Simulation summary

* RuGa3 [P42/mnm]: r²SCAN energy above hull 0.0 meV/atom, cohesive energy 4.10 eV/atom, density 7.34 g/cm³
* HfMoIr6 [P4/mmm]: r²SCAN interband ε2 (0.5 eV) 21, interband ε2 (0.75 eV) 36, interband ε2 (1 eV) 45, interband ε2 (1.25 eV) 49, interband ε2 (1.5 eV) 42, interband ε2 (2 eV) 44
* amorphous Si79Sr16Mg5 oxynitride with 54% N: r2SCAN+rVV10 (remark: a learned potential made the glass) mean Born charge (Mg) 2.03 e, mean Born charge (N) -2.24 e, mean Born charge (O) -1.91 e, mean Born charge (Si) 3.10 e, mean Born charge (Sr) 2.49 e
* CaAl2SiO6 [Cc], aluminum-on-calcium antisite defect: r2SCAN with HSE06 band edges transition level above valence band (+1/0) 4.97 eV, transition level below conduction band (+1/0) 1.67 eV, transition level above valence band (0/-1) 5.80 eV, transition level below conduction band (0/-1) 0.84 eV